Computed values

With r2SCAN meta-GGA, we obtain for EuRu2Si2 in I4/mmm, tetragonal (remark: metallic, and in good metals electrons carry most of the heat) a Pugh's ratio B/G of 1.48, a P-wave velocity VP of 5.23 km s⁻¹, a transverse sound velocity of 3.12 km s⁻¹, an average sound speed v_avg of 3.45 km s⁻¹, a TD of 396 K and a κL,min of 0.95 W/mK.
Calculations on Ag4AlMg2Sr in R-3m, rhombohedral with r2SCAN meta-GGA (remark: metallic, and in good metals electrons carry most of the heat) yield a Pugh's ratio B/G of 2.35, a P-wave velocity VP of 3.74 km s⁻¹, a transverse sound velocity of 1.95 km s⁻¹, an average sound speed v_avg of 2.18 km s⁻¹, a TD of 233 K and a κL,min of 0.55 W/mK.
Calculations on Mn2VGe in Fm-3m with r2SCAN meta-GGA (remark: metallic, and in good metals electrons carry most of the heat) yield a Pugh's ratio B/G of 2.36, a P-wave velocity VP of 4.95 km s⁻¹, a transverse sound velocity of 2.58 km s⁻¹, an average sound speed v_avg of 2.88 km s⁻¹, a TD of 357 K and a κL,min of 0.97 W/mK.
Calculations on InScZr6 in P-6m2, hexagonal with r2SCAN meta-GGA (remark: metallic, and in good metals electrons carry most of the heat) yield a Pugh's ratio B/G of 2.05, a P-wave velocity VP of 4.84 km s⁻¹, a transverse sound velocity of 2.63 km s⁻¹, an average sound speed v_avg of 2.94 km s⁻¹, a TD of 307 K and a κL,min of 0.69 W/mK.
Calculations on Mn3GeO6 in R3 with r2SCAN+U yield a Pugh's ratio B/G of 2.52, a P-wave velocity VP of 7.21 km s⁻¹, a transverse sound velocity of 3.67 km s⁻¹, an average sound speed v_avg of 4.12 km s⁻¹, a TD of 562 K and a κL,min of 1.7 W/mK.
With r2SCAN meta-GGA, we obtain for Co11Ga5Mn4 in R-3m, rhombohedral (remark: metallic, and in good metals electrons carry most of the heat) a Pugh's ratio B/G of 1.86, a P-wave velocity VP of 5.99 km s⁻¹, a transverse sound velocity of 3.35 km s⁻¹, an average sound speed v_avg of 3.73 km s⁻¹, a TD of 491 K and a κL,min of 1.4 W/mK.
With r2SCAN meta-GGA, we obtain for MgZn2-type Ru2Sm (remark: metallic, and in good metals electrons carry most of the heat) a Pugh's ratio B/G of 4.97, a P-wave velocity VP of 4.35 km s⁻¹, a transverse sound velocity of 1.73 km s⁻¹, an average sound speed v_avg of 1.96 km s⁻¹, a TD of 223 K and a κL,min of 0.63 W/mK.
Calculations on Al2SY4 in C2/m, monoclinic with r2SCAN meta-GGA (remark: metallic, and in good metals electrons carry most of the heat) yield a Pugh's ratio B/G of 1.87, a P-wave velocity VP of 5.26 km s⁻¹, a transverse sound velocity of 2.94 km s⁻¹, an average sound speed v_avg of 3.27 km s⁻¹, a TD of 331 K and a κL,min of 0.71 W/mK.
With r2SCAN meta-GGA, we obtain for Fe2Pd7Pt2 in P-1 (remark: metallic, and in good metals electrons carry most of the heat) a Pugh's ratio B/G of 2.97, a P-wave velocity VP of 4.70 km s⁻¹, a transverse sound velocity of 2.26 km s⁻¹, an average sound speed v_avg of 2.55 km s⁻¹, a TD of 310 K and a κL,min of 0.86 W/mK.
With r2SCAN meta-GGA, we obtain for BaNRhSi in P4/nmm, tetragonal (remark: metallic, and in good metals electrons carry most of the heat) a Pugh's ratio B/G of 2.30, a P-wave velocity VP of 5.15 km s⁻¹, a transverse sound velocity of 2.70 km s⁻¹, an average sound speed v_avg of 3.03 km s⁻¹, a TD of 341 K and a κL,min of 0.84 W/mK.
Calculations on NaZn13-type Cu13La with r2SCAN meta-GGA (remark: metallic, and in good metals electrons carry most of the heat) yield a Pugh's ratio B/G of 3.11, a P-wave velocity VP of 4.70 km s⁻¹, a transverse sound velocity of 2.23 km s⁻¹, an average sound speed v_avg of 2.51 km s⁻¹, a TD of 313 K and a κL,min of 0.90 W/mK.
With r2SCAN+rVV10, we obtain for C8H18ClLiN2O4 in Fdd2, orthorhombic a Pugh's ratio B/G of 2.23, a P-wave velocity VP of 4.19 km s⁻¹, a transverse sound velocity of 2.22 km s⁻¹, an average sound speed v_avg of 2.48 km s⁻¹, a TD of 353 K and a κL,min of 1.1 W/mK.
Calculations on LiMgPtSb in F-43m, cubic with r2SCAN meta-GGA (remark: metallic, and in good metals electrons carry most of the heat) yield a Pugh's ratio B/G of 2.76, a P-wave velocity VP of 4.06 km s⁻¹, a transverse sound velocity of 2.01 km s⁻¹, an average sound speed v_avg of 2.25 km s⁻¹, a TD of 261 K and a κL,min of 0.68 W/mK.
With r2SCAN+U, we obtain for Ba2MnNbO6 in I4/mmm, tetragonal a Pugh's ratio B/G of 1.65, a P-wave velocity VP of 6.40 km s⁻¹, a transverse sound velocity of 3.70 km s⁻¹, an average sound speed v_avg of 4.11 km s⁻¹, a TD of 515 K and a κL,min of 1.4 W/mK.
Calculations on Ag2Mg8Rh in Immm, orthorhombic with r2SCAN meta-GGA (remark: metallic, and in good metals electrons carry most of the heat) yield a Pugh's ratio B/G of 1.93, a P-wave velocity VP of 4.95 km s⁻¹, a transverse sound velocity of 2.74 km s⁻¹, an average sound speed v_avg of 3.05 km s⁻¹, a TD of 340 K and a κL,min of 0.81 W/mK.
Calculations on Ho2S3 (diholmium trisulfide) in P21/m, monoclinic with r2SCAN meta-GGA yield a Pugh's ratio B/G of 2.10, a P-wave velocity VP of 4.49 km s⁻¹, a transverse sound velocity of 2.42 km s⁻¹, an average sound speed v_avg of 2.70 km s⁻¹, a TD of 281 K and a κL,min of 0.63 W/mK.
With r2SCAN meta-GGA, we obtain for Ag3Ge2Sc3Si in P-62m, hexagonal (remark: metallic, and in good metals electrons carry most of the heat) a Pugh's ratio B/G of 1.63, a P-wave velocity VP of 5.44 km s⁻¹, a transverse sound velocity of 3.16 km s⁻¹, an average sound speed v_avg of 3.50 km s⁻¹, a TD of 397 K and a κL,min of 0.95 W/mK.
With r2SCAN+rVV10, we obtain for Sr4AuBi2Sb2 in C2/m (remark: metallic, and in good metals electrons carry most of the heat) a Pugh's ratio B/G of 2.63, a P-wave velocity VP of 2.86 km s⁻¹, a transverse sound velocity of 1.44 km s⁻¹, an average sound speed v_avg of 1.61 km s⁻¹, a TD of 147 K and a κL,min of 0.30 W/mK.
With r2SCAN meta-GGA, we obtain for ZnZr6N4 in Cmcm (remark: metallic, and in good metals electrons carry most of the heat) a Pugh's ratio B/G of 1.77, a P-wave velocity VP of 6.94 km s⁻¹, a transverse sound velocity of 3.94 km s⁻¹, an average sound speed v_avg of 4.38 km s⁻¹, a TD of 537 K and a κL,min of 1.4 W/mK.
Calculations on MgInGaSe4 in I-4 with r2SCAN+rVV10 yield a Pugh's ratio B/G of 1.92, a P-wave velocity VP of 3.66 km s⁻¹, a transverse sound velocity of 2.03 km s⁻¹, an average sound speed v_avg of 2.26 km s⁻¹, a TD of 226 K and a κL,min of 0.49 W/mK.
With r2SCAN+rVV10, we obtain for Sr4Bi2O in I4mm a Pugh's ratio B/G of 1.48, a P-wave velocity VP of 3.55 km s⁻¹, a transverse sound velocity of 2.12 km s⁻¹, an average sound speed v_avg of 2.34 km s⁻¹, a TD of 222 K and a κL,min of 0.44 W/mK.
Calculations on Al3Au4Ca2Mg in P-4m2, tetragonal with r2SCAN meta-GGA (remark: metallic, and in good metals electrons carry most of the heat) yield a Pugh's ratio B/G of 4.54, a P-wave velocity VP of 3.64 km s⁻¹, a transverse sound velocity of 1.50 km s⁻¹, an average sound speed v_avg of 1.70 km s⁻¹, a TD of 184 K and a κL,min of 0.49 W/mK.
Calculations on In12Mg3Sn in P4/mmm, tetragonal with r2SCAN meta-GGA (remark: metallic, and in good metals electrons carry most of the heat) yield a Pugh's ratio B/G of 6.88, a P-wave velocity VP of 2.86 km s⁻¹, a transverse sound velocity of 1.00 km s⁻¹, an average sound speed v_avg of 1.13 km s⁻¹, a TD of 116 K and a κL,min of 0.32 W/mK.
With r2SCAN meta-GGA, we obtain for Ta8NbW2 in C2/m (remark: metallic, and in good metals electrons carry most of the heat) a Pugh's ratio B/G of 3.07, a P-wave velocity VP of 4.35 km s⁻¹, a transverse sound velocity of 2.07 km s⁻¹, an average sound speed v_avg of 2.33 km s⁻¹, a TD of 267 K and a κL,min of 0.70 W/mK.
With r2SCAN+rVV10, we obtain for Cr4GeTe8 in F-43m, cubic (remark: metallic, and in good metals electrons carry most of the heat) a Pugh's ratio B/G of 2.52, a P-wave velocity VP of 3.24 km s⁻¹, a transverse sound velocity of 1.65 km s⁻¹, an average sound speed v_avg of 1.85 km s⁻¹, a TD of 182 K and a κL,min of 0.40 W/mK.
With r2SCAN meta-GGA, we obtain for Al9Cu2Y3 in Immm, orthorhombic (remark: metallic, and in good metals electrons carry most of the heat) a Pugh's ratio B/G of 1.38, a P-wave velocity VP of 6.52 km s⁻¹, a transverse sound velocity of 3.96 km s⁻¹, an average sound speed v_avg of 4.38 km s⁻¹, a TD of 495 K and a κL,min of 1.2 W/mK.
Calculations on F8SiZn2 in C2/m, monoclinic with r2SCAN meta-GGA yield a Pugh's ratio B/G of 2.77, a P-wave velocity VP of 5.41 km s⁻¹, a transverse sound velocity of 2.67 km s⁻¹, an average sound speed v_avg of 3.00 km s⁻¹, a TD of 404 K and a κL,min of 1.2 W/mK.
Calculations on MgZnSi2O6 in C2/c with r2SCAN meta-GGA yield a Pugh's ratio B/G of 1.51, a P-wave velocity VP of 7.13 km s⁻¹, a transverse sound velocity of 4.22 km s⁻¹, an average sound speed v_avg of 4.68 km s⁻¹, a TD of 629 K and a κL,min of 1.8 W/mK.
With r2SCAN meta-GGA, we obtain for Pt4RhRu in P4/mmm, tetragonal (remark: metallic, and in good metals electrons carry most of the heat) a Pugh's ratio B/G of 2.45, a P-wave velocity VP of 4.79 km s⁻¹, a transverse sound velocity of 2.46 km s⁻¹, an average sound speed v_avg of 2.76 km s⁻¹, a TD of 334 K and a κL,min of 0.90 W/mK.
Calculations on CsAg3SeS in P3m1 with r2SCAN+rVV10 yield a Pugh's ratio B/G of 1.70, a P-wave velocity VP of 2.24 km s⁻¹, a transverse sound velocity of 1.29 km s⁻¹, an average sound speed v_avg of 1.43 km s⁻¹, a TD of 137 K and a κL,min of 0.28 W/mK.
With r2SCAN+rVV10, we obtain for Eu2PBr in R-3m a Pugh's ratio B/G of 1.41, a P-wave velocity VP of 3.48 km s⁻¹, a transverse sound velocity of 2.10 km s⁻¹, an average sound speed v_avg of 2.33 km s⁻¹, a TD of 227 K and a κL,min of 0.46 W/mK.
Calculations on C12H11ClN2O in P21 with r2SCAN+rVV10 yield a Pugh's ratio B/G of 2.38, a P-wave velocity VP of 3.35 km s⁻¹, a transverse sound velocity of 1.74 km s⁻¹, an average sound speed v_avg of 1.95 km s⁻¹, a TD of 272 K and a κL,min of 0.84 W/mK.